Compound; Space group; Theory; Remark; Result
YAl3O6; R3; PET-OMat-S (machine-learned potential); -; volume of the unit cell (hexagonal axes, 30 atoms) 296.7 Å³
Zn2SeO; P-4m2; LDA; -; cell volume (4 atoms) 63.98 Å³
Al2GaN2As; I4mm; PBEsol; -; volume of the conventional unit cell (Z = 2) 150.2 Å³
Cu2CdSiP4; Pc; r²SCAN; -; "cell volume (Z = 2) 270.1 Å³; volume per atom 16.88 Å³"
Sr3ZnO; Pm-3m; r²SCAN; -; cell volume V (5 atoms) 137.4 Å³
ordered InAs0.5Sb0.5; P-4m2; RPBE+D3; -; volume of the unit cell (4 atoms) 130.3 Å³
Sn2GeTe4; C2/m; r²SCAN; -; unit cell volume (Z = 2) 441.7 Å³
TaNb3V2C3; Cm; PBEsol; -; "volume of the conventional unit cell 229.5 Å³; number of formula units Z 2; volume per atom 12.75 Å³"
CdZn4S5; R3m; PBEsol; -; "unit cell volume (hexagonal axes) 609.2 Å³; number of formula units Z 3"
CsRb2P; Fm-3m; PET-OMat-S (machine-learned potential); -; "unit cell volume (16 atoms) 627.0 Å³; volume per atom 39.18 Å³"
CdI2-type PtSe2; -; PBE+D3(BJ); -; unit cell volume (Z = 1) 59.30 Å³
ordered MgSiAs1.5P0.5; C2; r²SCANh; -; unit cell volume (16 atoms) 361.3 Å³
Co6PtPd; P4/mmm; SevenNet-0 (machine-learned potential); -; "cell volume V (Z = 1) 96.88 Å³; volume per atom 12.11 Å³"
NaAgSnBr6; P312; r²SCAN+rVV10; -; "cell volume 268.3 Å³; number of atoms in the cell 9; volume per atom 29.81 Å³"
Sc5C2; R-3m; r²SCAN; -; "volume of the unit cell (hexagonal axes, Z = 6) 790.0 Å³; volume per atom 18.81 Å³"
Co6Ag; C2/m; PBEsol; -; "cell volume 159.6 Å³; number of atoms in the cell 14"
In2Ti2Al3Sb7; R3m; PET-OMat-S (machine-learned potential); -; "cell volume (hexagonal axes, Z = 3) 1273 Å³; volume per atom 30.30 Å³"
NaGe; C2/c; r²SCAN; -; unit cell volume (Z = 16) 787.2 Å³
BaMg2In2; I4/mmm; PBEsol; -; unit cell volume (10 atoms) 289.6 Å³
Mo4W5Ir3Pt3Al9; P1; PBEsol; -; cell volume (24 atoms) 358.7 Å³
Ac2CoTiO6; C2/m; r²SCAN+U; -; "volume of the unit cell 256.8 Å³; number of formula units Z 2; volume per atom 12.84 Å³"
sulvanite-type Cu3TaSe4; -; PET-OMAD-S+D3(BJ) (machine-learned potential); -; "unit cell volume 163.1 Å³; number of formula units Z 1"
IrAg3N; Pm-3m; SevenNet-0 (machine-learned potential); -; cell volume (5 atoms) 77.47 Å³
La2Co3AuSi4; P-4m2; r²SCAN; doubtful; conventional cell volume (10 atoms) 170.4 Å³
ZrTi2Au6; C2/m; r²SCAN; -; "cell volume V 319.5 Å³; number of atoms in the cell 18"
ordered PbSnSe1.5Te0.5; Pmmm; mBEEF; -; volume of the unit cell (8 atoms) 236.6 Å³
NbVRh2Pt2Zn2; C222; OFR2; -; "cell volume V (16 atoms) 227.1 Å³; volume per atom 14.19 Å³"
CoPtAgCu; Pmm2; HSE12s; -; "conventional cell volume 59.98 Å³; number of formula units Z 1"
SrAgSn; P63/mmc; r²SCAN; -; "volume of the conventional unit cell 173.4 Å³; number of atoms in the cell 6"
Cs2MgCrH6; P-3m1; SCAN+rVV10; -; "conventional cell volume 170.0 Å³; number of atoms in the cell 10"
Rb2SO2F4; I4/mmm; LDA; -; "unit-cell volume 263.6 Å³; number of formula units Z 2; volume per atom 14.65 Å³"
TaMo3N4; P2/m; PBE; -; "unit-cell volume 82.27 Å³; number of formula units Z 1"